In₃GaTe₄ [R3m, no. 160] was studied in r²SCAN+rVV10, where its conventional cell volume (hexagonal axes) equals 1652 Å³ and its number of formula units Z equals 6. Hf₅Sn₃ [P6₃/mcm, no. 193] was studied in optB88-vdW, where its volume of the unit cell (16 atoms) equals 350.2 Å³. C15 LaRu₂ was studied in PET-OMAD-S (machine-learned potential), where its cell volume equals 441.4 Å³, its number of atoms in the cell equals 24 and its volume per atom equals 18.39 Å³. Ti₃NbZn₂ [P4/mmm, no. 123] was studied in BEEF-vdW, where its volume of the unit cell equals 98.73 Å³ and its number of atoms in the cell equals 6. Within DFT-LDA, ScAlN2 [P4/mmm] is found to have a cell volume V of 38.75 Å³, a number of formula units Z of 1 and a volume per atom of 9.689 Å³. Within r2SCAN meta-GGA, Ba₃LaWAs₅ [P1̄, no. 2] is found to have a volume of the conventional unit cell of 1303 Å³ and a number of formula units Z of 4. Within LAK, MgAu₂ZnAl [P3m1, no. 156] is found to have a cell volume V (5 atoms) of 93.38 Å³. SnSi3O8 [C2/m] was studied in MACE-MPA-0 (machine-learned potential), where its volume of the unit cell (24 atoms) equals 218.6 Å³. Ge₃Si₂ [R3̄m, no. 166] was studied in Tersoff (force field), where its unit cell volume (hexagonal axes) equals 646.0 Å³ and its number of formula units Z equals 6. Within TM, ZrPdAuPb [F4̄3m, no. 216] is found to have a cell volume of 310.5 Å³ and a number of formula units Z of 4. NiFe [Pmm2, no. 25] was studied in PET-OMat-S (machine-learned potential), where its unit cell volume equals 67.47 Å³, its number of formula units Z equals 3 and its volume per atom equals 11.24 Å³. Within MACE-MPA-0 (machine-learned potential), MgV2O6 [C2/m] is found to have a volume of the unit cell (18 atoms) of 256.6 Å³.